Calculated properties

r²SCAN with spin–orbit coupling gives K$_{2}$BeTe$_{2}$ (space group No. 72) a spin-splitting energy ΔE (VB) of 0.00 meV, a spin-splitting coefficient α$_{VB}$ of 0.00 eV Å, a SOC-induced conduction-band spin splitting of 0.00 meV and a coefficient α of the linear-in-k spin splitting in the conduction band of 0.00 eV Å.

HSE06 predicts that CuCr2WO8 (space group Cmmm) has a magnitude of the largest Cr magnetic moment within atomic spheres of 2.03 μ_B, a magnitude of the largest Cu magnetic moment within atomic spheres of 0.80 μ_B and a magnitude of the largest O magnetic moment within atomic spheres of 0.44 μ_B.

MACE-MPA-0 (machine-learned potential) gives Sr$_{2}$Ga$_{2}$Bi (space group No. 65) (+2% isotropic strain within the (001) plane) a mean atomic volume of 31 Å³/atom.

PBEsol predicts that ZnAuSb (space group No. 186) (-3% isotropic strain within the (0001) plane) has a theoretical energy gap of 0.0 eV.

r²SCAN+rVV10 predicts that minyulite (KAl$_{2}$(PO$_{4}$)$_{2}$(OH)·4H$_{2}$O) has an O a-axis RMS displacement at 298 K of 0.094 Å, an rms displacement of O along the b axis at 298 K of 0.103 Å and an rms vibrational amplitude of oxygen in the c direction at 298 K of 0.097 Å.

r²SCAN+U predicts that MnSnF6 (space group R-3) has a % change in a per 1% change in cell volume of 0.57 and a percent change in lattice parameter c per 1% change in volume of -0.14.

HSE06 gives a statistically disordered mixed crystal of Mn$_{0.75}$V$_{0.25}$O$_{2}$ (space group No. 62) a theoretical energy gap of 2.0 eV.

r²SCAN predicts that La$_{2}$PdCu$_{4}$Ge$_{3}$ (space group No. 115) has a Pd quadrupolar coupling magnitude of 161 MHz and a Pd NQR frequency ν$_{NQR}$ (highest line) of 48.2 MHz.

r²SCAN+rVV10 with HSE06 band edges predicts that Im-3m Ta(110) on R3c LiTaO3(11-20) (remark: this method failed a lab check: a barrier's change between two metals on one substrate) has a Schottky barrier height for electrons of 0.885 eV and a Schottky barrier height for holes of 4.36 eV.

r²SCAN+U predicts that CuMg$_{30}$CrO$_{32}$ (space group No. 123) has a theoretical energy gap of 1.2 eV.

r²SCAN predicts that Pd$_{2}$Pt$_{2}$Be$_{3}$ (space group No. 139) has a formation energy from the elements of -0.6 eV per atom.

r²SCAN predicts that Gd$_{4}$TiO$_{4}$Se$_{4}$ (space group No. 12) has a Gd 5d PDOS per atom integrated over occupied states of 1.4, a normalized first moment of the occupied Gd 5d projected density of states about the VBM of -3.32 eV, a Gd 4f PDOS per atom integrated over occupied states of 7.1, a normalized first moment of the occupied Gd 4f projected density of states about the VBM of -4.00 eV, a Ti 3d PDOS per atom integrated over occupied states of 2.3 and a normalized first moment of the occupied Ti 3d projected density of states about the VBM of -3.23 eV.